First-principles data

When electron transport in CdZnSe₂ [Cm, monoclinic] is calculated with r2SCAN + SOC, the Seebeck coefficient at 900 K and a carrier concentration of 1e+18 cm⁻³ is -365 μV/K, the Seebeck coefficient at 900 K and a carrier concentration of 1e+19 cm⁻³ is -182 μV/K and the Seebeck coefficient at 900 K and a carrier concentration of 1e+20 cm⁻³ is -63 μV/K.